First-principles data

| Crystal | Symmetry | Functional | Result | expt. |
|---|---|---|---|---|
| LaMgSb3 | Pbcm | r2SCAN+rVV10 | energy above hull 63 meV/atom; cohesive energy 3.62 eV/atom; states at Fermi level 0.32 per eV per atom; unenhanced Sommerfeld coefficient 3.75 mJ/(mol K²); density 6.31 g/cm³; formation energy with spin-orbit coupling -0.736 eV/atom | - |
| La2Ni3PtSi4 | P-4m2 | r²SCAN | energy above hull 14 meV/atom; cohesive energy 5.50 eV/atom; states at Fermi level 0.59 per eV per atom; unenhanced Sommerfeld coefficient 13.9 mJ/(mol K²); density 7.64 g/cm³; formation energy with spin-orbit coupling -0.878 eV/atom | - |
| HfPdPtAl | F$\bar{4}$3m | r²SCAN | energy above hull 81 meV/atom; cohesive energy 5.93 eV/atom; states at Fermi level 0.49 per eV per atom; unenhanced Sommerfeld coefficient 4.64 mJ/(mol K²); density 12.86 g/cm³; formation energy with spin-orbit coupling -0.987 eV/atom | - |
| Sr2CuAl2 | Immm | r²SCAN | energy above hull 101 meV/atom; cohesive energy 3.09 eV/atom; states at Fermi level 0.60 per eV per atom; unenhanced Sommerfeld coefficient 7.05 mJ/(mol K²); density 3.71 g/cm³ | - |
| Sc$_{12}$Pt$_{6}$Bi | Im$\bar{3}$ | r²SCAN | energy above hull 142 meV/atom; cohesive energy 5.37 eV/atom; states at Fermi level 0.55 per eV per atom; unenhanced Sommerfeld coefficient 24.7 mJ/(mol K²); density 7.80 g/cm³; formation energy with spin-orbit coupling -0.897 eV/atom | - |
| Sr4Ta3O10 | I4/mmm | r²SCAN | energy above hull 77 meV/atom; cohesive energy 6.60 eV/atom; states at Fermi level 0.23 per eV per atom; unenhanced Sommerfeld coefficient 9.0 mJ/(mol K²); density 7.51 g/cm³; formation energy with spin-orbit coupling -3.103 eV/atom | - |
| ScNiPdSi$_{3}$ | I4/mmm | r²SCAN | energy above hull 3 meV/atom; cohesive energy 5.16 eV/atom; states at Fermi level 0.41 per eV per atom; unenhanced Sommerfeld coefficient 5.88 mJ/(mol K²); density 5.45 g/cm³ | - |
| Sn2AsTe | R-3m | r2SCAN+rVV10 | energy above hull 36 meV/atom; cohesive energy 3.28 eV/atom; states at Fermi level 0.54 per eV per atom; unenhanced Sommerfeld coefficient 5.12 mJ/(mol K²); density 6.74 g/cm³; formation energy with spin-orbit coupling -0.145 eV/atom | - |
| Sr$_{2}$IrAgC | P4/mmm | r²SCAN | energy above hull 13 meV/atom; cohesive energy 4.52 eV/atom; states at Fermi level 0.34 per eV per atom; unenhanced Sommerfeld coefficient 4.05 mJ/(mol K²); density 6.92 g/cm³; formation energy with spin-orbit coupling -0.275 eV/atom | - |
| W$_{3}$B | Cmcm | r²SCAN | energy above hull 77 meV/atom; cohesive energy 7.65 eV/atom; states at Fermi level 0.49 per eV per atom; unenhanced Sommerfeld coefficient 4.64 mJ/(mol K²); density 17.59 g/cm³; formation energy with spin-orbit coupling -0.117 eV/atom | - |
| Sr2PdCu3Ga4 | P-4m2 | r²SCAN | energy above hull 51 meV/atom; cohesive energy 3.49 eV/atom; states at Fermi level 0.49 per eV per atom; unenhanced Sommerfeld coefficient 11.5 mJ/(mol K²); density 6.55 g/cm³ | - |
| Ti$_{3}$Nb$_{2}$Ge$_{4}$ | Pnma | r²SCAN | energy above hull 0.0 meV/atom; cohesive energy 5.38 eV/atom; states at Fermi level 0.28 per eV per atom; unenhanced Sommerfeld coefficient 5.94 mJ/(mol K²); density 7.14 g/cm³ | - |
| BaAu$_{2}$Zn$_{9}$ | I4$_{1}$/amd | r²SCAN | energy above hull 23 meV/atom; cohesive energy 2.13 eV/atom; states at Fermi level 0.32 per eV per atom; unenhanced Sommerfeld coefficient 9.1 mJ/(mol K²); density 9.00 g/cm³; formation energy with spin-orbit coupling -0.301 eV/atom | - |
| La2Rh4SbAs3 | P-4m2 | r²SCAN | energy above hull 62 meV/atom; cohesive energy 5.07 eV/atom; states at Fermi level 0.53 per eV per atom; unenhanced Sommerfeld coefficient 12.6 mJ/(mol K²); density 8.86 g/cm³; formation energy with spin-orbit coupling -0.987 eV/atom | - |
| Ba$_{7}$PdAg$_{4}$ | Cm | r²SCAN | energy above hull 64 meV/atom; cohesive energy 2.72 eV/atom; states at Fermi level 0.70 per eV per atom; unenhanced Sommerfeld coefficient 19.9 mJ/(mol K²); density 4.91 g/cm³ | - |
| Sc$_{3}$Pd$_{2}$Cu | P4/mmm | r²SCAN | energy above hull 0.0 meV/atom; cohesive energy 4.73 eV/atom; states at Fermi level 0.65 per eV per atom; unenhanced Sommerfeld coefficient 9.12 mJ/(mol K²); density 6.48 g/cm³ | - |
| BaAgZnIn$_{2}$ | Imm2 | r²SCAN | energy above hull 57 meV/atom; cohesive energy 2.60 eV/atom; states at Fermi level 0.62 per eV per atom; unenhanced Sommerfeld coefficient 7.30 mJ/(mol K²); density 6.82 g/cm³ | - |
| Y$_{4}$Mg$_{3}$Mn$_{2}$ | P2/m | r²SCAN | energy above hull 63 meV/atom; cohesive energy 3.16 eV/atom; states at Fermi level 0.82 per eV per atom; unenhanced Sommerfeld coefficient 17.28 mJ/(mol K²); density 3.86 g/cm³ | - |
| Pt2AsTe | P-6m2 | r²SCAN | energy above hull 232 meV/atom; cohesive energy 4.31 eV/atom; states at Fermi level 0.61 per eV per atom; unenhanced Sommerfeld coefficient 5.72 mJ/(mol K²); density 12.35 g/cm³; formation energy with spin-orbit coupling -0.147 eV/atom | - |
| Sr$_{2}$Ag$_{3}$In$_{6}$ | P$\bar{6}$2m | r²SCAN | energy above hull 34 meV/atom; cohesive energy 2.76 eV/atom; states at Fermi level 0.34 per eV per atom; unenhanced Sommerfeld coefficient 8.8 mJ/(mol K²); density 6.80 g/cm³ | - |
| SrAuCd | Pnma | r²SCAN | energy above hull 0.0 meV/atom; cohesive energy 2.75 eV/atom; states at Fermi level 0.51 per eV per atom; unenhanced Sommerfeld coefficient 3.57 mJ/(mol K²); density 8.43 g/cm³; formation energy with spin-orbit coupling -0.656 eV/atom | - |
| ScMgCuAg | F$\bar{4}$3m | r²SCAN | energy above hull 32 meV/atom; cohesive energy 3.33 eV/atom; states at Fermi level 0.59 per eV per atom; unenhanced Sommerfeld coefficient 5.60 mJ/(mol K²); density 5.71 g/cm³ | - |
| Zr$_{2}$CrSi$_{2}$ | P4/mbm | r²SCAN | energy above hull 95 meV/atom; cohesive energy 5.53 eV/atom; states at Fermi level 0.71 per eV per atom; unenhanced Sommerfeld coefficient 8.40 mJ/(mol K²); density 5.63 g/cm³ | - |
| ZrNiPdAl5 | I4mm | r²SCAN | energy above hull 16 meV/atom; cohesive energy 4.71 eV/atom; states at Fermi level 0.22 per eV per atom; unenhanced Sommerfeld coefficient 4.16 mJ/(mol K²); density 5.36 g/cm³ | - |
| Sc2CuZn2 | C2/m | r²SCAN | energy above hull 76 meV/atom; cohesive energy 3.27 eV/atom; states at Fermi level 0.71 per eV per atom; unenhanced Sommerfeld coefficient 8.30 mJ/(mol K²); density 5.39 g/cm³ | - |
| Sb$_{16}$Te$_{3}$ | R$\bar{3}$m | r2SCAN+rVV10 | energy above hull 2 meV/atom; cohesive energy 2.78 eV/atom; states at Fermi level 0.05 per eV per atom; unenhanced Sommerfeld coefficient 2.1 mJ/(mol K²); density 6.55 g/cm³; formation energy with spin-orbit coupling -0.030 eV/atom | - |
| CeRh$_{3}$ | Pm$\bar{3}$m | r²SCAN | energy above hull 0.0 meV/atom; cohesive energy 5.73 eV/atom; states at Fermi level 0.78 per eV per atom; unenhanced Sommerfeld coefficient 7.36 mJ/(mol K²); density 11.37 g/cm³ | Sommerfeld coefficient 14 mJ/(mol K²) (AuCu3 type) |
| Sc4SnCSb | Cmcm | r²SCAN | energy above hull 32 meV/atom; cohesive energy 5.15 eV/atom; states at Fermi level 0.71 per eV per atom; unenhanced Sommerfeld coefficient 11.69 mJ/(mol K²); density 4.87 g/cm³; formation energy with spin-orbit coupling -0.930 eV/atom | - |
| LaYPd$_{4}$Ge$_{2}$ | P$\bar{6}$m2 | r²SCAN | energy above hull 98 meV/atom; cohesive energy 4.86 eV/atom; states at Fermi level 0.58 per eV per atom; unenhanced Sommerfeld coefficient 10.96 mJ/(mol K²); density 8.48 g/cm³ | - |
| Ba$_{2}$Pd$_{3}$Ga$_{2}$ | C2/m | r²SCAN | energy above hull 97 meV/atom; cohesive energy 3.77 eV/atom; states at Fermi level 0.58 per eV per atom; unenhanced Sommerfeld coefficient 9.59 mJ/(mol K²); density 7.26 g/cm³ | - |
| AgGeTe$_{2}$ | Pmn2$_{1}$ | r2SCAN+rVV10 | energy above hull 90 meV/atom; cohesive energy 3.04 eV/atom; states at Fermi level 0.47 per eV per atom; unenhanced Sommerfeld coefficient 4.40 mJ/(mol K²); density 6.20 g/cm³; formation energy with spin-orbit coupling 0.024 eV/atom | - |
| HfZrPt$_{6}$ | P6$_{3}$/mmc | r²SCAN | energy above hull 3 meV/atom; cohesive energy 6.90 eV/atom; states at Fermi level 0.10 per eV per atom; unenhanced Sommerfeld coefficient 1.92 mJ/(mol K²); density 18.47 g/cm³; formation energy with spin-orbit coupling -1.100 eV/atom | - |